DFT results

ScSeS [P-1]
functional: r2SCAN with spin–orbit coupling
undoped electrical conductivity over relaxation time along the best-conducting direction at 900 K: 0.017 ×10¹⁸ per Ω m s
σ2/τ (undoped, 900 K): 0.0030 ×10¹⁸ per Ω m s
relaxation-time-normalized conductivity at 900 K (undoped, third-highest principal value): 0.00063 ×10¹⁸ per Ω m s

palladium(II) sulfite [P21/m], at 600 K
functional: r2SCAN+rVV10
v_median of heat-carrying phonons: 3.4 km/s

tetragonal CdSnP2(110)/tetragonal ZnSnAs2(110)
functional: r2SCAN+rVV10
work of separation: 1.63 J m⁻²
shortest nearest-neighbor distance across the interface: 2.37 angstrom
interface dipole potential: 0.0437 eV

ilmenite CdTiO3 [R-3], electrons
functional: r2SCAN with spin–orbit coupling
S at carrier concentration 1e+18 cm⁻³ and T = 300 K: -729 μV/K
S at carrier concentration 1e+19 cm⁻³ and T = 300 K: -530 μV/K
S at carrier concentration 1e+20 cm⁻³ and T = 300 K: -332 μV/K
S at carrier concentration 1e+21 cm⁻³ and T = 300 K: -136 μV/K

C8H4O6U [C2/c]
functional: r2SCAN+rVV10
net magnetization: 0.0 μB/atom

CuAu-ordered Ga2SbAs [P-4m2]
functional: r2SCAN+rVV10 and r2SCAN
average electronic permittivity εel: 14.24

P63/m Nb3S4(10-10) on F-43m BeS(110)
functional: r2SCAN+rVV10 with HSE06 band edges
remark: this method failed a lab check: a barrier's change between two metals on one substrate
barrier height ΦBn: 1.01 eV
barrier height ΦBp: 3.07 eV

ZnPd5S [P4/mmm]
functional: DFT (r2SCAN)
formation energy from the elements: -0.4 eV/atom

AlZn2NO2 [Cmc21]
functional: hybrid DFT (HSE06)
formation energy from the elements: -1.6 eV/atom

Al24Pt9Er4 (0 1 0) [P-1], terminated by PtAl over Al, Al, PtAl, 2 Al, Al, PtAl, Er, Al and PtAl2 and, on the other side, terminated by 2 Al over Al, PtAl, Er, Al, Pt and 2 Al
functional: DFT (r2SCAN)
avg. surface energy γs: 1.75 J m⁻²
isotropic part of the mean tensile surface stress: 1.9 N/m

SnSc3C [Pm-3m]
functional: DFT (r2SCAN)
direction-averaged coefficient of linear thermal expansion (CLTE) at room temperature: 8.4 ppm/°C
linear thermal expansivity α averaged over the range 300–1000 K: 9.4 ppm/°C
fully quasi-harmonic thermal expansion coefficient at room temperature: 8.7 ppm/°C
electronic contribution to the thermal expansion coefficient: 0.1 ppm/°C
mode-averaged Grüneisen parameter ⟨γ⟩ at room temperature: 1.36
thermal pressure coefficient at room temperature: 2.7 MPa/K

AlNi2Ca [P4/mmm]
functional: TM
calculated bandgap energy: 0.0 eV